{"formula": "ZnSnAs₂ (100)/As₂O₅ (100) heterojunction", "xc": "r2SCAN+rVV10 with HSE06 band edges", "valence band offset (ZnSnAs₂ relative to As₂O₅) [eV]": 3.54, "conduction band offset (ZnSnAs₂ relative to As₂O₅) [eV]": 0.398}
{"formula": "Cu₃NbS₄ (110)/Ba₃W₂O₉ (112̄3) heterojunction", "xc": "r2SCAN+rVV10 with HSE06 band edges", "valence band offset (Cu₃NbS₄ relative to Ba₃W₂O₉) [eV]": 2.65, "conduction band offset (Cu₃NbS₄ relative to Ba₃W₂O₉) [eV]": 0.302}
{"formula": "InGaAs₂ (112) [zincblende (110)]/rhombohedral CuAlO₂ (011̄2) heterojunction", "xc": "r2SCAN+rVV10 with HSE06 band edges", "valence band offset (InGaAs₂ relative to CuAlO₂) [eV]": 1.33, "conduction band offset (InGaAs₂ relative to CuAlO₂) [eV]": -1.61}
{"formula": "R-3m GeSb2Te4(0001) on R-3m Al4C3(0001)", "xc": "r2SCAN+rVV10 with HSE06 band edges", "valence band offset (GeSb₂Te₄ relative to Al₄C₃) [eV]": 0.445, "conduction band offset (GeSb₂Te₄ relative to Al₄C₃) [eV]": -1.47}
{"formula": "Ga₂AsP (112) [zincblende (110)]/Si (110) heterojunction, fit 2", "xc": "r2SCAN+rVV10 with dielectric-dependent hybrid r2SCAN band edges", "remark": "not checked against measurements", "valence band offset (Ga₂AsP relative to Si) [eV]": -0.13, "conduction band offset (Ga₂AsP relative to Si) [eV]": 0.60}
{"formula": "P63/mmc WS2(0001) on P63/mmc MoSe2(0001)", "xc": "r2SCAN+rVV10 with HSE06 band edges", "valence band offset (WS₂ relative to MoSe₂) [eV]": -0.26, "conduction band offset (WS₂ relative to MoSe₂) [eV]": -0.15}
{"formula": "P-4m2 InGaSb2(100) [zincblende (110)] on R3m BaTiO3(11-20)", "xc": "r2SCAN+rVV10 with HSE06 band edges", "valence band offset (InGaSb₂ relative to BaTiO₃) [eV]": 3.05, "conduction band offset (InGaSb₂ relative to BaTiO₃) [eV]": -0.51}
{"formula": "F-43m CuI(100) on F-43m InP(100), fit 2", "xc": "r2SCAN+rVV10 with dielectric-dependent hybrid r2SCAN band edges", "remark": "not checked against measurements", "valence band offset (CuI relative to InP) [eV]": 0.57, "conduction band offset (CuI relative to InP) [eV]": 1.98}
{"formula": "P-43n Ag3PO4(110) on P42/mnm GeO2(100)", "xc": "r2SCAN+rVV10 with HSE06 band edges", "valence band offset (Ag₃PO₄ relative to GeO₂) [eV]": 0.82, "conduction band offset (Ag₃PO₄ relative to GeO₂) [eV]": -1.16}
{"formula": "SiO₂ (001) [P4₁2₁2]/InGaN₂ (010) [wurtzite (10-10)] heterojunction", "xc": "r2SCAN+rVV10 with HSE06 band edges", "valence band offset (SiO₂ relative to InGaN₂) [eV]": -2.81, "conduction band offset (SiO₂ relative to InGaN₂) [eV]": 3.15}
{"formula": "cubic CuI (111)B/B (101̄1) heterojunction, fit 2", "xc": "r2SCAN+rVV10 with HSE06 band edges", "valence band offset (CuI relative to B) [eV]": -0.321, "conduction band offset (CuI relative to B) [eV]": 0.182}
{"formula": "BiOCl (001)/CdCN₂ (011̄2) heterojunction", "xc": "r2SCAN+rVV10 with HSE06 band edges", "valence band offset (BiOCl relative to CdCN₂) [eV]": -2.70, "conduction band offset (BiOCl relative to CdCN₂) [eV]": -2.94}